DFT results

Task: estimate the r²SCAN result for Mg<sub>6</sub>AgIn (No. 187).
Answer: ħω_p 5.48 eV, rms electron group velocity at E<sub>F</sub> 8.91 ×10⁵ m/s, ρ<sub>0</sub> × λ 15.5 ×10⁻¹⁶ Ω m², minimum plasma energy ħω_p 5.43 eV, maximum Drude plasma frequency 5.50 eV and ρλ product along the best axis 15.5 ×10⁻¹⁶ Ω m²

Q: What does r²SCAN give for YPt<sub>8</sub> (No. 139)?
A: The ħω_p is 5.56 eV, the rms electron group velocity at E<sub>F</sub> is 4.22 ×10⁵ m/s, the ρ<sub>0</sub> × λ is 7.85 ×10⁻¹⁶ Ω m², the minimum plasma energy ħω_p is 5.50 eV, the maximum Drude plasma frequency is 5.66 eV and the ρλ product along the best axis is 7.63 ×10⁻¹⁶ Ω m².

Task: estimate the r2SCAN+rVV10 result for La4AsS3 (Pm-3m).
Answer: ħω_p 4.74 eV, rms electron group velocity at E<sub>F</sub> 7.12 ×10⁵ m/s and ρ<sub>0</sub> × λ 15.8 ×10⁻¹⁶ Ω m²

Q: What does r²SCAN give for TiP<sub>2</sub> (titanium diphosphide) (No. 129)?
A: The ħω_p is 3.64 eV, the rms electron group velocity at E<sub>F</sub> is 4.13 ×10⁵ m/s, the ρ<sub>0</sub> × λ is 17.5 ×10⁻¹⁶ Ω m², the minimum plasma energy ħω_p is 1.82 eV, the maximum Drude plasma frequency is 4.26 eV and the ρλ product along the best axis is 13.1 ×10⁻¹⁶ Ω m².

Task: estimate the r²SCAN result for LaNi2Si2 (I4/mmm).
Answer: ħω_p 4.62 eV, rms electron group velocity at E<sub>F</sub> 4.50 ×10⁵ m/s, ρ<sub>0</sub> × λ 11.4 ×10⁻¹⁶ Ω m², minimum plasma energy ħω_p 4.33 eV, maximum Drude plasma frequency 5.16 eV and ρλ product along the best axis 10.1 ×10⁻¹⁶ Ω m²

Q: What does r²SCAN give for LuIrSi (No. 62)?
A: The ħω_p is 2.48 eV, the rms electron group velocity at E<sub>F</sub> is 3.74 ×10⁵ m/s, the ρ<sub>0</sub> × λ is 31.5 ×10⁻¹⁶ Ω m², the minimum plasma energy ħω_p is 1.95 eV, the maximum Drude plasma frequency is 2.85 eV and the ρλ product along the best axis is 24.6 ×10⁻¹⁶ Ω m².

Task: estimate the r²SCAN result for Sc<sub>2</sub>CrMn<sub>3</sub> (No. 194).
Answer: ħω_p 1.27 eV, rms electron group velocity at E<sub>F</sub> 1.04 ×10⁵ m/s, ρ<sub>0</sub> × λ 35.6 ×10⁻¹⁶ Ω m², minimum plasma energy ħω_p 1.15 eV, maximum Drude plasma frequency 1.32 eV and ρλ product along the best axis 35.2 ×10⁻¹⁶ Ω m²

Q: What does r²SCAN give for Sr<sub>5</sub>AgAu<sub>2</sub> (No. 140)?
A: The ħω_p is 2.32 eV, the rms electron group velocity at E<sub>F</sub> is 3.40 ×10⁵ m/s, the ρ<sub>0</sub> × λ is 33.8 ×10⁻¹⁶ Ω m², the minimum plasma energy ħω_p is 2.06 eV, the maximum Drude plasma frequency is 2.43 eV and the ρλ product along the best axis is 31.1 ×10⁻¹⁶ Ω m².

Q: What does r²SCAN give for SrIrPdGaSn (No. 129)?
A: The ħω_p is 4.28 eV, the rms electron group velocity at E<sub>F</sub> is 5.40 ×10⁵ m/s, the ρ<sub>0</sub> × λ is 15.7 ×10⁻¹⁶ Ω m², the minimum plasma energy ħω_p is 3.57 eV, the maximum Drude plasma frequency is 4.60 eV and the ρλ product along the best axis is 13.3 ×10⁻¹⁶ Ω m².

Task: estimate the r2SCAN+rVV10 result for Tl<sub>2</sub>AlCr<sub>2</sub>Te<sub>6</sub> (No. 12).
Answer: ħω_p 2.09 eV, rms electron group velocity at E<sub>F</sub> 3.90 ×10⁵ m/s, ρ<sub>0</sub> × λ 47.1 ×10⁻¹⁶ Ω m², minimum plasma energy ħω_p 1.95 eV, maximum Drude plasma frequency 2.25 eV and ρλ product along the best axis 39.2 ×10⁻¹⁶ Ω m²

Q: What does r²SCAN give for V<sub>4</sub>Ge<sub>2</sub>CN (No. 164)?
A: The ħω_p is 3.91 eV, the rms electron group velocity at E<sub>F</sub> is 3.50 ×10⁵ m/s, the ρ<sub>0</sub> × λ is 12.2 ×10⁻¹⁶ Ω m², the minimum plasma energy ħω_p is 2.77 eV, the maximum Drude plasma frequency is 4.37 eV and the ρλ product along the best axis is 9.59 ×10⁻¹⁶ Ω m².

Q: What does r²SCAN give for TaNb5Ru6 (Cmmm)?
A: The ħω_p is 5.25 eV, the rms electron group velocity at E<sub>F</sub> is 4.37 ×10⁵ m/s, the ρ<sub>0</sub> × λ is 8.61 ×10⁻¹⁶ Ω m², the minimum plasma energy ħω_p is 4.94 eV, the maximum Drude plasma frequency is 5.50 eV and the ρλ product along the best axis is 8.23 ×10⁻¹⁶ Ω m².

Q: What does r²SCAN give for MgIn<sub>6</sub>Bi (No. 12)?
A: The ħω_p is 4.85 eV, the rms electron group velocity at E<sub>F</sub> is 8.19 ×10⁵ m/s, the ρ<sub>0</sub> × λ is 18.6 ×10⁻¹⁶ Ω m², the minimum plasma energy ħω_p is 3.63 eV, the maximum Drude plasma frequency is 5.89 eV and the ρλ product along the best axis is 13.5 ×10⁻¹⁶ Ω m².

Q: What does r²SCAN give for CaCu<sub>2</sub>Al<sub>2</sub> (No. 139)?
A: The ħω_p is 6.54 eV, the rms electron group velocity at E<sub>F</sub> is 7.94 ×10⁵ m/s, the ρ<sub>0</sub> × λ is 9.47 ×10⁻¹⁶ Ω m², the minimum plasma energy ħω_p is 5.65 eV, the maximum Drude plasma frequency is 6.94 eV and the ρλ product along the best axis is 8.39 ×10⁻¹⁶ Ω m².

Task: estimate the r²SCAN result for Pt<sub>3</sub>Bi<sub>4</sub> (No. 12).
Answer: ħω_p 4.89 eV, rms electron group velocity at E<sub>F</sub> 7.08 ×10⁵ m/s, ρ<sub>0</sub> × λ 15.3 ×10⁻¹⁶ Ω m², minimum plasma energy ħω_p 3.85 eV, maximum Drude plasma frequency 5.54 eV and ρλ product along the best axis 12.2 ×10⁻¹⁶ Ω m²

Task: estimate the r2SCAN+U result for NiIrTeO<sub>6</sub> (No. 163).
Answer: ħω_p 1.26 eV, rms electron group velocity at E<sub>F</sub> 1.44 ×10⁵ m/s, ρ<sub>0</sub> × λ 49.4 ×10⁻¹⁶ Ω m², minimum plasma energy ħω_p 0.60 eV, maximum Drude plasma frequency 1.48 eV and ρλ product along the best axis 37.0 ×10⁻¹⁶ Ω m²

Q: What does r²SCAN give for La<sub>2</sub>IrPd<sub>3</sub>As<sub>4</sub> (No. 115)?
A: The ħω_p is 3.37 eV, the rms electron group velocity at E<sub>F</sub> is 4.96 ×10⁵ m/s, the ρ<sub>0</sub> × λ is 23.6 ×10⁻¹⁶ Ω m², the minimum plasma energy ħω_p is 2.47 eV, the maximum Drude plasma frequency is 3.73 eV and the ρλ product along the best axis is 18.5 ×10⁻¹⁶ Ω m².

Task: estimate the r²SCAN result for Y<sub>5</sub>Sc<sub>4</sub>Rh<sub>4</sub> (No. 87).
Answer: ħω_p 1.85 eV, rms electron group velocity at E<sub>F</sub> 1.76 ×10⁵ m/s, ρ<sub>0</sub> × λ 28.0 ×10⁻¹⁶ Ω m², minimum plasma energy ħω_p 1.61 eV, maximum Drude plasma frequency 2.26 eV and ρλ product along the best axis 19.8 ×10⁻¹⁶ Ω m²

Q: What does r²SCAN give for ScPtGe (No. 189)?
A: The ħω_p is 2.99 eV, the rms electron group velocity at E<sub>F</sub> is 4.66 ×10⁵ m/s, the ρ<sub>0</sub> × λ is 26.8 ×10⁻¹⁶ Ω m², the minimum plasma energy ħω_p is 1.93 eV, the maximum Drude plasma frequency is 4.40 eV and the ρλ product along the best axis is 12.8 ×10⁻¹⁶ Ω m².

Q: What does r²SCAN give for Ag<sub>14</sub>AuAl (No. 38)?
A: The ħω_p is 7.08 eV, the rms electron group velocity at E<sub>F</sub> is 11.3 ×10⁵ m/s, the ρ<sub>0</sub> × λ is 11.8 ×10⁻¹⁶ Ω m², the minimum plasma energy ħω_p is 6.86 eV, the maximum Drude plasma frequency is 7.23 eV and the ρλ product along the best axis is 11.5 ×10⁻¹⁶ Ω m².

Task: estimate the r²SCAN result for RaCo2N2 (I4/mcm).
Answer: ħω_p 1.91 eV, rms electron group velocity at E<sub>F</sub> 3.32 ×10⁵ m/s, ρ<sub>0</sub> × λ 50.2 ×10⁻¹⁶ Ω m², minimum plasma energy ħω_p 0.71 eV, maximum Drude plasma frequency 2.28 eV and ρλ product along the best axis 37.2 ×10⁻¹⁶ Ω m²

Task: estimate the r²SCAN result for CaLaNi<sub>6</sub>Pt<sub>2</sub>B<sub>2</sub> (No. 191).
Answer: ħω_p 3.69 eV, rms electron group velocity at E<sub>F</sub> 4.46 ×10⁵ m/s, ρ<sub>0</sub> × λ 17.0 ×10⁻¹⁶ Ω m², minimum plasma energy ħω_p 3.10 eV, maximum Drude plasma frequency 4.65 eV and ρλ product along the best axis 11.4 ×10⁻¹⁶ Ω m²

Task: estimate the r²SCAN result for La8In2Bi (C2/m).
Answer: ħω_p 2.08 eV, rms electron group velocity at E<sub>F</sub> 2.24 ×10⁵ m/s, ρ<sub>0</sub> × λ 27.7 ×10⁻¹⁶ Ω m², minimum plasma energy ħω_p 1.89 eV, maximum Drude plasma frequency 2.28 eV and ρλ product along the best axis 22.9 ×10⁻¹⁶ Ω m²

Task: estimate the r²SCAN result for CaLaIr<sub>4</sub>Ga<sub>4</sub> (No. 123).
Answer: ħω_p 3.65 eV, rms electron group velocity at E<sub>F</sub> 4.22 ×10⁵ m/s, ρ<sub>0</sub> × λ 16.8 ×10⁻¹⁶ Ω m², minimum plasma energy ħω_p 3.08 eV, maximum Drude plasma frequency 4.59 eV and ρλ product along the best axis 10.4 ×10⁻¹⁶ Ω m²

Task: estimate the r²SCAN result for V<sub>3</sub>W<sub>2</sub>Mo<sub>3</sub> (No. 71).
Answer: ħω_p 6.76 eV, rms electron group velocity at E<sub>F</sub> 7.05 ×10⁵ m/s, ρ<sub>0</sub> × λ 8.06 ×10⁻¹⁶ Ω m², minimum plasma energy ħω_p 5.87 eV, maximum Drude plasma frequency 7.21 eV and ρλ product along the best axis 7.12 ×10⁻¹⁶ Ω m²

Task: estimate the r²SCAN result for MgIn<sub>2</sub>Sn<sub>2</sub> (No. 127).
Answer: ħω_p 6.08 eV, rms electron group velocity at E<sub>F</sub> 9.59 ×10⁵ m/s, ρ<sub>0</sub> × λ 13.7 ×10⁻¹⁶ Ω m², minimum plasma energy ħω_p 5.73 eV, maximum Drude plasma frequency 6.71 eV and ρλ product along the best axis 11.7 ×10⁻¹⁶ Ω m²

Q: What does r²SCAN give for Ni<sub>3</sub>Pd<sub>2</sub>Pt<sub>3</sub> (No. 12)?
A: The ħω_p is 4.79 eV, the rms electron group velocity at E<sub>F</sub> is 4.04 ×10⁵ m/s, the ρ<sub>0</sub> × λ is 10.7 ×10⁻¹⁶ Ω m², the minimum plasma energy ħω_p is 4.51 eV, the maximum Drude plasma frequency is 5.12 eV and the ρλ product along the best axis is 10.0 ×10⁻¹⁶ Ω m².

Task: estimate the r²SCAN result for SrIrSn<sub>2</sub> (No. 63).
Answer: ħω_p 4.12 eV, rms electron group velocity at E<sub>F</sub> 6.07 ×10⁵ m/s, ρ<sub>0</sub> × λ 18.7 ×10⁻¹⁶ Ω m², minimum plasma energy ħω_p 3.27 eV, maximum Drude plasma frequency 4.64 eV and ρλ product along the best axis 15.6 ×10⁻¹⁶ Ω m²

Q: What does r²SCAN give for Mg<sub>2</sub>Co<sub>5</sub>AlB<sub>2</sub> (No. 127)?
A: The ħω_p is 3.48 eV, the rms electron group velocity at E<sub>F</sub> is 3.42 ×10⁵ m/s, the ρ<sub>0</sub> × λ is 15.1 ×10⁻¹⁶ Ω m², the minimum plasma energy ħω_p is 2.53 eV, the maximum Drude plasma frequency is 4.84 eV and the ρλ product along the best axis is 8.10 ×10⁻¹⁶ Ω m².

Task: estimate the r²SCAN result for Li<sub>2</sub>Sr<sub>6</sub>Cd (No. 69).
Answer: ħω_p 1.70 eV, rms electron group velocity at E<sub>F</sub> 2.33 ×10⁵ m/s, ρ<sub>0</sub> × λ 43.4 ×10⁻¹⁶ Ω m², minimum plasma energy ħω_p 1.67 eV, maximum Drude plasma frequency 1.74 eV and ρλ product along the best axis 42.7 ×10⁻¹⁶ Ω m²

Task: estimate the r²SCAN result for TbPd2Ga (Pnma).
Answer: ħω_p 3.45 eV, rms electron group velocity at E<sub>F</sub> 4.01 ×10⁵ m/s, ρ<sub>0</sub> × λ 17.9 ×10⁻¹⁶ Ω m², minimum plasma energy ħω_p 2.92 eV, maximum Drude plasma frequency 4.20 eV and ρλ product along the best axis 12.5 ×10⁻¹⁶ Ω m²

Q: What does r2SCAN+rVV10 give for Ca<sub>2</sub>BiAs<sub>2</sub> (No. 127)?
A: The ħω_p is 3.14 eV, the rms electron group velocity at E<sub>F</sub> is 6.16 ×10⁵ m/s, the ρ<sub>0</sub> × λ is 36.6 ×10⁻¹⁶ Ω m², the minimum plasma energy ħω_p is 2.00 eV, the maximum Drude plasma frequency is 4.64 eV and the ρλ product along the best axis is 21.7 ×10⁻¹⁶ Ω m².